[HSE06 hybrid DFT] TiW2Pt2Al3 (P4mm): energy of formation = -0.5 eV per atom
[r2SCAN meta-GGA] tetragonal Sn2Pt9Pd (#123): states at the Fermi level per eV per atom of its element (Pd 4d) = 1.33, states at the Fermi level per eV per atom of its element (Pt 5d) = 1.01, states at the Fermi level per eV per atom of its element (Sn 5s) = 0.16, states at the Fermi level per eV per atom of its element (Sn 5p) = 0.19
[r2SCAN with HSE06's shift] amorphous Ge62Nb26Hf12 oxide (remark: a learned potential made the glass): calculated Tauc gap = 4.674 eV, refractive index at 633 nm = 1.840
[r2SCAN meta-GGA] tetragonal CoFe3 (#123): electrons per atom (filled shells, Fe 3d) = 6.8, band centre from the Fermi level (filled shells, Fe 3d) = -2.54 eV, electrons per atom (filled shells, Co 3d) = 7.8, band centre from the Fermi level (filled shells, Co 3d) = -2.58 eV
[SCAN] rhombohedral FeTlF6 (#148): net moment = 0.6 μB per atom
[r2SCAN meta-GGA] orthorhombic Y2GeP (#63) (remark: metallic, and in good metals electrons carry most of the heat): bulk over shear modulus = 1.50, longitudinal sound speed = 5.65 km/s, transverse sound speed = 3.36 km/s, mean sound speed = 3.72 km/s, Debye temperature = 389 K, minimum lattice thermal conductivity = 0.85 W/(m K)
[r2SCAN meta-GGA] monoclinic K2(HCO3)F·H2O (#11): rms displacement along one axis at 0 K (K) = 0.065 Å, rms displacement along one axis at 0 K (H) = 0.133 Å, rms displacement along one axis at 0 K (C) = 0.063 Å, rms displacement along one axis at 0 K (O) = 0.078 Å, rms displacement along one axis at 0 K (F) = 0.075 Å
[r2SCAN meta-GGA] orthorhombic SnCrAgSe2S2 (#44): elastic constant (C11) = 103 GPa, elastic constant (C12) = 41.9 GPa, elastic constant (C13) = 53.5 GPa, elastic constant (C22) = 123 GPa, elastic constant (C23) = 62.5 GPa, elastic constant (C33) = 94.6 GPa
[r2SCAN meta-GGA] orthorhombic Ga5Rh2Y (#71): states at the Fermi level = 0.38 per eV per atom
[r2SCAN meta-GGA] orthorhombic Al2CaSr5O8F2 (#42): elastic constant (C44) = 69.8 GPa, elastic constant (C55) = 51.2 GPa, elastic constant (C66) = 75.6 GPa
[r2SCAN meta-GGA] rhombohedral GaAuO2 (#166), (01-12) surface plane, top layer O, then AuGa: surface energy = 0.8 J/m²
[r2SCAN meta-GGA] Rb4NaPu3O12 (Im-3m): energy of formation = -2.5 eV per atom
[r2SCAN+rVV10] monoclinic C16H8F6O2 (#14): electron mass (along b) = 1.1 m_e, electron mass (along c) = 40 m_e
[r2SCAN with HSE06 band edges] RbDyO2 (R-3m), interstitial H, in the growth that favours it most: formation energy with Fermi level in mid gap = 1.07 eV
[PET-OMAD-S (machine-learned potential)] rhombohedral Ga5In2P3As4 (#160): energy of formation = -0.3 eV per atom
[DFT (PBEsol)] trigonal Zn5Mg3S5Se3 (#156): lowest optical phonon at the zone centre (negative if imaginary) = 27.39 cm⁻¹, mean electronic relative permittivity = 5.735, long-wavelength refractive index (mean over directions) = 2.395, birefringence (extraordinary less ordinary index) = -0.069